r²SCAN+U ΔSCF, scaled to measurement run on CaZn(SO4)2 in C2/m, site: Zn finished: estimated energy of the first Ce³⁺ 4f–5d absorption band = 4.03 eV